At the r2SCAN level, L12 PtCu3 shows a constant-volume heat capacity (Cv, 50 K) of 29.2 J/(mol K), a constant-volume heat capacity (Cv, 100 K) of 66.0 J/(mol K), a constant-volume heat capacity (Cv, 200 K) of 89.2 J/(mol K), a constant-volume heat capacity (Cv, 298 K) of 94.8 J/(mol K), a constant-volume heat capacity (Cv, 600 K) of 98.4 J/(mol K) and a constant-volume heat capacity (Cv, 1000 K) of 99.2 J/(mol K).

According to PBEsol+DMFT, HfZr2CrC4 in P-1, No. 2 (ordered variant in P-1) has a Sommerfeld parameter γ of 43.176 mJ/(mol K²).

At the r2SCAN level, Pr6Fe13Cd in I4/mcm, No. 140 shows a ΔE_hull of 37 meV per atom, a D(E_F) of 0.79 per eV per atom, an unrenormalized Sommerfeld coefficient γ_0 of 37.4 mJ/(mol K²), a density of 7.09 g/cm3 and a net magnetic moment excluding 4f moments of 30.65 μB per formula unit.

According to PBEsol+DMFT, Co2Sn2Si in P-3m1, No. 164 has a Sommerfeld parameter γ of 8.600 mJ/(mol K²).